Calculated properties

Formula  Symmetry  System  Theory  Remark  Result
Ba3(VO)2(PO4)4  P-1  F on O's site, site 2i at 0.27 0.69 0.98  r²SCAN with HSE06 band edges  further charges may be stable  0–0 transition energy for hole capture starting from charge state 0 2.22 eV; relaxation energy for hole capture in charge state 0 0.80 eV; average phonon energy for hole capture in charge state 0 100 meV; lower bound on the Huang–Rhys factor S for hole capture in charge state 0 8.0; classical barrier height Eb for nonradiative h⁺ capture at q = 0 0.63 eV; emission peak energy for radiative hole capture in charge state 0 1.42 eV
C  Fd-3m  tungsten interstitial (W_i)  r²SCAN with HSE06 band edges  -  0–0 transition energy for hole capture starting from charge state -1 3.82 eV; relaxation energy for hole capture in charge state -1 0.15 eV; average phonon energy for hole capture in charge state -1 110 meV; lower bound on the Huang–Rhys factor S for hole capture in charge state -1 1.3; classical barrier height Eb for nonradiative h⁺ capture at q = -1 22.74 eV; emission peak energy for radiative hole capture in charge state -1 3.67 eV
Y2O2(O2)  C2/m  Y vacancy  r²SCAN with HSE06 band edges  further charges may be stable  zero-phonon line for electron capture in charge state -2 3.36 eV; E_rel (e⁻ capture at q = -2) 1.34 eV; mean phonon energy of the q → q − 1 electron-capture transition with q = -2 87 meV; S (Huang–Rhys, lower bound) for e⁻ capture at q = -2 15.4; classical nonradiative multiphonon (NMP) barrier for electron capture in charge state -2 0.77 eV; emission maximum assuming radiative electron capture by a center of charge -2 2.03 eV
α-Li3BO3  -  fluorine substituting for oxygen (F_O), Wyckoff position 4e at (0.47, 0.14, 0.4)  r²SCAN with HSE06 band edges  -  0–0 transition energy for hole capture starting from charge state -1 5.00 eV; relaxation energy for hole capture in charge state -1 2.51 eV; average phonon energy for hole capture in charge state -1 85 meV; lower bound on the Huang–Rhys factor S for hole capture in charge state -1 29.5; classical barrier height Eb for nonradiative h⁺ capture at q = -1 0.62 eV; emission peak energy for radiative hole capture in charge state -1 2.49 eV
Br6 Ca1 Li1 Y1  P-31c  lithium vacancy (V_Li)  r²SCAN+rVV10 with HSE06 band edges  further charges may be stable  zero-phonon line for electron capture in charge state 0 3.94 eV; E_rel (e⁻ capture at q = 0) 1.22 eV; mean phonon energy of the q → q − 1 electron-capture transition with q = 0 20 meV; S (Huang–Rhys, lower bound) for e⁻ capture at q = 0 62.3; classical nonradiative multiphonon (NMP) barrier for electron capture in charge state 0 1.52 eV; emission maximum assuming radiative electron capture by a center of charge 0 2.72 eV
ZnAl2Se4  I-4  Se on Al's site, site 2b at 0 0 0.5  r²SCAN with HSE06 band edges  further charges may be stable  0–0 transition energy for hole capture starting from charge state -1 1.77 eV; relaxation energy for hole capture in charge state -1 0.47 eV; average phonon energy for hole capture in charge state -1 22 meV; classical barrier height Eb for nonradiative h⁺ capture at q = -1 0.91 eV; emission peak energy for radiative hole capture in charge state -1 1.30 eV; spectral width of the emission at T = 300 K (h⁺ capture, initial q = -1) 0.38 eV
Ag2 B1 Ga1 O4  I-4  oxygen vacancy (V_O)  r²SCAN with HSE06 band edges  further charges may be stable  0–0 transition energy for hole capture starting from charge state 0 1.09 eV; relaxation energy for hole capture in charge state 0 0.28 eV; emission peak energy for radiative hole capture in charge state 0 0.81 eV; spectral width of the emission at T = 300 K (h⁺ capture, initial q = 0) 0.28 eV
Ag2 O3 Te1  P21/c  tellurium vacancy (V_Te)  r²SCAN with HSE06 band edges  further charges may be stable  0–0 transition energy for hole capture starting from charge state -3 1.69 eV; relaxation energy for hole capture in charge state -3 0.29 eV; emission peak energy for radiative hole capture in charge state -3 1.40 eV
ScAlO3 perovskite  Pnma  nitrogen substituting for oxygen (N_O), Wyckoff position 8d at (0.19, 0.56, 0.69)  r²SCAN with HSE06 band edges  further charges may be stable  zero-phonon line for electron capture in charge state 0 4.35 eV; E_rel (e⁻ capture at q = 0) 1.25 eV; mean phonon energy of the q → q − 1 electron-capture transition with q = 0 69 meV; S (Huang–Rhys, lower bound) for e⁻ capture at q = 0 18.1; emission maximum assuming radiative electron capture by a center of charge 0 3.10 eV
GeS2  P42/nmc  P on S's site  r²SCAN+rVV10 with HSE06 band edges  -  0–0 transition energy for hole capture starting from charge state -1 1.65 eV; relaxation energy for hole capture in charge state -1 0.40 eV; average phonon energy for hole capture in charge state -1 32 meV; lower bound on the Huang–Rhys factor S for hole capture in charge state -1 12.6; classical barrier height Eb for nonradiative h⁺ capture at q = -1 0.96 eV; emission peak energy for radiative hole capture in charge state -1 1.24 eV
CaSi(BO3)2  R-3  Ho on Ca's site  r²SCAN with HSE06 band edges  -  0–0 transition energy for hole capture starting from charge state 0 6.69 eV; relaxation energy for hole capture in charge state 0 2.17 eV; average phonon energy for hole capture in charge state 0 94 meV; lower bound on the Huang–Rhys factor S for hole capture in charge state 0 23.1; classical barrier height Eb for nonradiative h⁺ capture at q = 0 2.35 eV; emission peak energy for radiative hole capture in charge state 0 4.52 eV
lithiowodginite (LiTa3O8)  -  cerium substituting for lithium (Ce_Li)  r²SCAN with HSE06 band edges  further charges may be stable  0–0 transition energy for hole capture starting from charge state +2 2.99 eV; relaxation energy for hole capture in charge state +2 0.82 eV; average phonon energy for hole capture in charge state +2 77 meV; lower bound on the Huang–Rhys factor S for hole capture in charge state +2 10.7; classical barrier height Eb for nonradiative h⁺ capture at q = +2 1.42 eV; emission peak energy for radiative hole capture in charge state +2 2.16 eV